{"formula": "Ti5S4Se6", "sg": "C2/m", "case": "C2/m order with 23% unlike pairs", "xc": "SevenNet-l3i5 (machine-learned potential)", "remark": "doubtful: it includes the strain energy of another functional's geometry", "ΔE_f [eV atom⁻¹]": -1.2}
{"formula": "Ti2Pt2AlSb", "sg": "I-42d", "case": "(112) surface, ending in 2 Ti over Pt, from the bulk band edges", "xc": "DFT (r2SCAN)", "surface electron affinity χ [eV]": 2.9}
{"formula": "PdPt₂Sn₆", "sg": "P3̄m1, No. 164", "xc": "DFT (r2SCAN)", "volume-normalised absorption cross-section of a small spherical particle in water over 400–700 nm [μm²/μm³]": 14, "volume-normalised absorption cross-section of a small spherical particle in water over 700–1350 nm [μm²/μm³]": 5.8}
{"formula": "Sr3Rh7Zn2", "sg": "R-3m", "xc": "DFT (r2SCAN)", "real part of the relative permittivity at 633 nm": -12, "imaginary part of the relative permittivity at 633 nm": 24}